DFT results

r2SCAN with HSE06 band edges predicts that Mg_Ga in ordered In0.25Ga1.75O3 in P-1, no. 2 (lattice site 2i, frac. coords [0.28, 0.04, 0.04]) (remark: further charges may be stable) has a transition level above valence band (0/-1) of 1.34 eV and a transition level below conduction band (0/-1) of 2.60 eV. HSE06 gives Ge vacancy in wurtzite-stannite Cu2ZnGeS4 in Pmn21 a transition level above valence band (+2/+1) of 0.16 eV, a transition level below conduction band (+2/+1) of 1.61 eV, a transition level above valence band (-2/-3) of 1.55 eV and a transition level below conduction band (-2/-3) of 0.22 eV. r2SCAN with HSE06 band edges gives H_i in 10H-silicon carbide in P3m1, no. 156 a transition level above valence band (+1/-1) of 1.85 eV and a transition level below conduction band (+1/-1) of 1.05 eV. r2SCAN with HSE06 band edges predicts that v_Sn in Ag2ZnSnS4 (silver zinc tin sulfide) in I-4, no. 82 has a transition level above valence band (-1/-2) of 1.25 eV and a transition level below conduction band (-1/-2) of 0.38 eV. HSE06 gives the (N_O + Sn_In) complex in InGaZnO4 (IGZO) in P2/m, no. 10 (modeled as an ordered alloy) a transition level above valence band (+1/0) of 0.93 eV and a transition level below conduction band (+1/0) of 2.05 eV. DD-RSH-CAM predicts that v_Te in ordered Mg0.125Cd0.875Te in F-43m, no. 216 (Wyck. 16e, frac. coords [0.62, 0.62, 0.62]) (remark: further charges may be stable) has a transition level above valence band (+2/0) of 1.20 eV and a transition level below conduction band (+2/0) of 0.99 eV. HSE06 predicts that F_O in ordered Ba0.5Sr0.5O in R-3m, no. 166 has a transition level above valence band (+1/0) of 4.00 eV and a transition level below conduction band (+1/0) of 0.00 eV. HSE06 predicts that v_Br in CuAlBr4 (copper(I) tetrabromoaluminate) in P-42c, no. 112 (remark: further charges may be stable) has a transition level above valence band (+1/-1) of 1.88 eV and a transition level below conduction band (+1/-1) of 2.11 eV. r2SCAN with HSE06 band edges gives As on Si's site in Bi2SiO5 in Cmc21 a transition level above valence band (+1/-1) of 2.43 eV and a transition level below conduction band (+1/-1) of 1.59 eV. HSE06 gives Ag_i in Ag2GeO3 (silver metagermanate) in P2_12_12_1, no. 19 a transition level above valence band (+1/0) of 1.23 eV and a transition level below conduction band (+1/0) of 0.09 eV. r2SCAN gives v_N in AlN (aluminum nitride) a transition level above valence band (+3/+2) of 0.17 eV, a transition level above valence band (+2/+1) of 0.42 eV, a transition level above valence band (+1/0) of 3.60 eV, a transition level above valence band (0/-1) of 4.28 eV and a transition level above valence band (-1/-2) of 4.64 eV. r2SCAN+rVV10 with HSE06 band edges gives interstitial Br in NaBr·2H2O in P21/c a transition level above valence band (+1/0) of 1.82 eV, a transition level below conduction band (+1/0) of 3.92 eV, a transition level above valence band (0/-1) of 2.10 eV and a transition level below conduction band (0/-1) of 3.64 eV. HSE06 gives interstitial O in rhombohedral YOF in R-3m a transition level above valence band (+2/0) of 1.23 eV and a transition level below conduction band (+2/0) of 5.42 eV. HSE06 predicts that the (W_Hf + v_Hf) complex in monoclinic hafnium oxide in P2_1/c, no. 14 (remark: W_Hf–v_Hf(+2) can rearrange into a lower defect; the host may rearrange around W_Hf–v_Hf(+2); a lower state of W_Hf–v_Hf(+2) may be missing; the host may rearrange around W_Hf–v_Hf(+1); W_Hf–v_Hf can rearrange into a lower defect) has a transition level above valence band (+2/+1) of 0.89 eV and a transition level below conduction band (+2/+1) of 4.80 eV. r2SCAN+rVV10 with HSE06 band edges gives interstitial Sc in ScSbTe3 in Pnma a transition level above valence band (+3/+2) of 0.60 eV, a transition level below conduction band (+3/+2) of 0.56 eV, a transition level above valence band (+2/0) of 0.78 eV and a transition level below conduction band (+2/0) of 0.37 eV. HSE06 gives W_Al in amorphous O0.6La0.2Al0.2 (mean value for the sites sampled) (remark: this method failed its lab check; a learned potential made the glass) a transition level above valence band (+3/+2) of 2.51 eV, a transition level below conduction band (+3/+2) of 2.75 eV, a transition level above valence band (+2/+1) of 3.22 eV, a transition level below conduction band (+2/+1) of 2.04 eV, a transition level above valence band (+1/0) of 3.53 eV and a transition level below conduction band (+1/0) of 1.74 eV.